First-principles data

According to r2SCAN+DMFT at 600 K with a fixed double counting, GaNiSr2 (R3m) has a magnetic-ion contribution to the states at the poorer edge of the DMFT gap (0 if there is no gap or a wide band sets it) of 0.00 % and an electronic heat capacity coefficient by DMFT of 10.08 mJ/(mol K²).

At the r2SCAN+DMFT at 600 K with a fixed double counting level, Co3In2RhTi2 (P4/nmm) (double counting: fixed, bands: r2scan, kelvin: 600) shows a magnetic-ion contribution to the states at the poorer edge of the DMFT gap (0 if there is no gap or a wide band sets it) of 0.00 % and an electronic heat capacity coefficient by DMFT of 41.6 mJ/(mol K²).

According to PBEsol+DMFT at 600 K with a fixed double counting, AuMoTi2 (P4/mmm) has a magnetic-ion contribution to the states at the poorer edge of the DMFT gap (0 if there is no gap or a wide band sets it) of 0.00 % and an electronic heat capacity coefficient by DMFT of 8.88 mJ/(mol K²).

At the r2SCAN+DMFT at 600 K with a fixed double counting level, A15 Ti3Hg (Pm-3n) shows a magnetic-ion contribution to the states at the poorer edge of the DMFT gap (0 if there is no gap or a wide band sets it) of 0.00 % and an electronic heat capacity coefficient by DMFT of 12.48 mJ/(mol K²).